DFT results

r2SCAN+U+rVV10 shifted to the HSE06 gap predicts that Cl6 Cs1 Fe1 Pu1 (C2) has a long-wavelength limit of the optical refractive index n∞ of 1.62, an optical dielectric constant of 2.63, a refractive index at a wavelength of 589 nm of 1.64, a long-wavelength birefringence of 0.025, a birefringence at 589 nm of 0.029 and an Abbe number (νd) of 46.

r2SCAN+rVV10 shifted to the HSE06 gap predicts that H2 Rb2 Se1 Te1 (Pm) has a long-wavelength limit of the optical refractive index n∞ of 1.81, an optical dielectric constant of 3.28, a refractive index at a wavelength of 589 nm of 1.88, a long-wavelength birefringence of 0.019, a birefringence at 589 nm of 0.007 and an Abbe number (νd) of 16.

r2SCAN+rVV10 shifted to the HSE06 gap predicts that F8 Mg1 O2 V2 (C2/m) has a long-wavelength limit of the optical refractive index n∞ of 1.62, an optical dielectric constant of 2.63, a refractive index at a wavelength of 589 nm of 1.65, a long-wavelength birefringence of 0.199, a birefringence at 589 nm of 0.212 and an Abbe number (νd) of 35.

r2SCAN+U+rVV10 shifted to the HSE06 gap predicts that Bi1 Cl6 Mn1 Na1 (P-31c) has a long-wavelength limit of the optical refractive index n∞ of 1.90, an optical dielectric constant of 3.62, a refractive index at a wavelength of 589 nm of 1.96, a long-wavelength birefringence of 0.057, a birefringence at 589 nm of 0.064 and an Abbe number (νd) of 24.